DFT results

With HSE, we obtain for C14H12O8SZn in No. 13 a computed E_g of 4.4 eV.

Calculations on Cs2LaBiS4 in P2/m with r2SCAN+rVV10 yield an electron effective mass of 0.43 mₑ.

Calculations on EuAl2Cl8 in No. 13 with r2SCAN+rVV10 yield a bulk/shear modulus ratio of 2.45, a longitudinal speed of sound of 2.97 km/s, a transverse acoustic velocity of 1.53 km/s, a Debye-averaged speed of sound of 1.71 km/s, a Debye temperature (Θ_D) of 170 K and a lower limit of lattice thermal conductivity of 0.37 W m⁻¹ K⁻¹.

Calculations on SrCaBiTaO6 in No. 146 with r²SCAN yield a mean atomic volume of 15 Å^3/atom.

In experiments on BaTa2O6 (phase not stated), the static permittivity is 22 (film, sputtered). With GGA-PBEsol, we obtain for BaTa2O6 (barium metatantalate) in No. 162 (under biaxial strain of +3% in the (11-20) plane) an ε(0) of 19.

With r²SCAN, we obtain for ZnMn2Se4 in No. 227 a zinc electric field gradient (V_zz) of 0.00 ×10²¹ V/m², a manganese electric field gradient (V_zz) of 0.09 ×10²¹ V/m², an EFG asymmetry parameter η at the Mn site of 0.00, a magnitude of C_Q(Mn) of 0.679 MHz, a max. NQR freq. (Mn) of 0.204 MHz and a selenium electric field gradient (V_zz) of 3.50 ×10²¹ V/m².

With r²SCAN, we obtain for the (110) surface of TaRe24Al4 in No. 217 an electron work function of 5.0 eV.

Calculations on Cs4Li3AlAs2Te2 in Pccm with r2SCAN+rVV10 yield a shear modulus of 12 GPa and a Young's modulus (Y) of 31 GPa.

With r²SCAN, we obtain for Sc2ZnGa9 in No. 123 a density of states at the Fermi level of 0.41 per eV per atom.

Calculations on the (100) surface of In3(PO4)2 in No. 220 (top layer 0.5 In (out of 3 In), then half a layer of O, P, 2 O, 2.5 In (out of 3 In) and 2 O) with r²SCAN yield a mean of the two principal surface stresses (tension positive) of 1.1 N/m.

Experiment gives AlAs (F-43m) a formation enthalpy of -27.8 kcal/mol, or -0.603 eV/atom (298 K). Calculations on B8 aluminium arsenide with RPA@r2SCAN yield an E_f of -0.4 eV/atom.

With r²SCAN, we obtain for ScNb2Fe9 in No. 166 a magnitude of C_Q(Nb) of 16.0 MHz and a max. NQR freq. (Nb) of 2.67 MHz.

With WC, we obtain for CoCuAl in No. 107 ([100] axis strained uniaxially by +1.5%) a computed E_g of 0.0 eV.

With r²SCAN, we obtain for Ag2BeSiO4 in No. 29 a density ρ of 5.92 g/cm3.

In the lab, KDy(SO4)2·H2O (P21/c) shows a refractive index of 1.579 (single crystal, at 488 nm, middle principal value, 298 K). Calculations on KDy(SO4)2·H2O in No. 14 with r2SCAN shifted to the HSE06 gap yield a n_∞ of 1.60, a high-frequency dielectric constant of 2.55, a RI at 589 nm of 1.61, a long-wavelength Δn of 0.021, a 589 nm birefringence of 0.022 and a V_d of 78.

Calculations on Cs2UBr6 (dicesium uranium hexabromide) in No. 225 with r2SCAN+U yield a mean atomic volume of 39 Å^3/atom.

With r²SCAN, we obtain for BaSr2PtO6 in No. 14 a plasma frequency of 1.04 eV, a Fermi velocity v_F (rms) of 1.24 ×10⁵ m/s, a ρ·λ of 60.6 ×10⁻¹⁶ Ω m², an ω_p,min of 0.95 eV, a maximum plasma energy ħω_p of 1.16 eV and a ρλ product along the best axis of 50.9 ×10⁻¹⁶ Ω m².

Calculations on Fe2SnBr6Cl2 in No. 147 with r2SCAN+U+rVV10 shifted to the HSE06 gap yield a computed absorption onset relative to the band gap of 0.14 eV, an E_onset (direct absorption, α = 10/μm) of 2.26 eV, an absorption coefficient at 589 nm from direct transitions of 0.00 per μm and an ideal solar conversion efficiency of a 0.5 micron thick PV cell without phonon-assisted absorption of 13.2 %.

With r²SCAN, we obtain for CoSi3P3 in No. 4 a powder SHG coefficient of 28.7 pm/V, a max. d_SHG (all polarizations parallel) of 52.3 pm/V and a nonlinear optical Miller delta δ_M of 0.008 pm/V.

Calculations on V4WIr5 in No. 123 with r²SCAN yield a V 3d partial density of states at the Fermi level per eV per V atom of 1.26, a W 5d partial density of states at the Fermi level per eV per W atom of 0.62 and an Ir 5d partial density of states at the Fermi level per eV per Ir atom of 0.39.

With HSE, we obtain for substitutional indium on the tin site in CaSn2F6 in No. 2 (Wyckoff 2i, at 0.49 0.24 0.13 in direct coordinates) (remark: further charges may be stable) a transition level ε(1-/1+) measured from the VBM of 1.81 eV and a transition level ε(1-/1+) measured down from the CBM of 2.49 eV.

Calculations on Cd4SnS4Te in No. 160 with rev-vdW-DF2 (remark: doubtful) yield a DOS within ~0.2 eV of E_F of 0.149 states/eV per atom.

Calculations on ordered Hf0.5Ti0.5Li in No. 99 with GGA-PBEsol yield a lowest zone-centre optic mode frequency (negative when imaginary) of 153.4 cm⁻¹, a phonon resistivity ρ_ph perpendicular to c at T = 300 K of 41.96 μΩ cm, a c-axis electron-phonon resistivity at 300 K of 40.38 μΩ cm, an electron-phonon coupling strength λ of 0.378 and an average distance an electron travels between collisions at 300 K of 4.888 nm.

With r2SCAN with HSE06 band edges, we obtain for the titanium vacancy in Ti2Ni2AlBi in No. 122 (Δμ at the growth limit of lowest defect ΔH_f) (remark: further charges may be stable) a defect formation energy ΔH_D,q (q = 0, E_F = E_V) of 3.46 eV, a defect formation energy ΔH_D,q (q = -1, E_F = E_V) of 3.67 eV, a defect formation energy ΔH_D,q (q = -2, E_F = E_V) of 4.18 eV, a defect formation energy ΔH_D,q (q = -3, E_F = E_V) of 4.73 eV and a defect formation energy ΔH_D,q (q = -4, E_F = E_V) of 5.45 eV.

Calculations on SrAg2SeTe in No. 156 with HSE yield an E_f of -1.0 eV/atom.

With HSE06 on a learned potential's paths, we obtain for interstitial sulfur diffusion in 3R-molybdenum(IV) sulfide in No. 160 (path: the easiest) an E_mig of 0.12 eV.

Calculations on SiP2 (silicon diphosphide) in No. 55 with HSE yield a computed band gap energy E_g of the free-standing monolayer of 2.24 eV.

Calculations on DyPtGa in No. 62 with r²SCAN yield a ρλ product along the least favorable axis of 22.6 ×10⁻¹⁶ Ω m².

With r²SCAN, we obtain for LaNi6Si4 in No. 187 a stiffness coefficient c11 of 270 GPa, a stiffness coefficient c12 of 138 GPa, a stiffness coefficient c13 of 118 GPa, a stiffness coefficient c33 of 286 GPa and a stiffness coefficient c44 of 79.8 GPa.

Calculations on MoO3 (molybdic oxide) in No. 161 with r²SCAN yield a maximum thickness-shear-mode (TSM) coupling coefficient k² of 77.7 %, a thin-film piezo coefficient e31f (max.) of 6.90 C m⁻² and a maximum thin-film energy harvesting figure of merit of 77.8 GPa.

Calculations on MoSbOF9 in P21/c with r2SCAN+rVV10 yield a magnitude of C_Q(Sb) of 287 MHz, a max. NQR freq. (Sb) of 86.1 MHz, an oxygen electric field gradient (V_zz) of 4.15 ×10²¹ V/m², an EFG asymmetry parameter η at the O site of 0.89, a magnitude of C_Q(O) of 2.57 MHz and a max. NQR freq. (O) of 0.691 MHz.

With r2SCAN+rVV10, we obtain for Ba2Pd2Al in No. 166 a net magnetic moment μ of 0.2 Bohr magnetons per atom.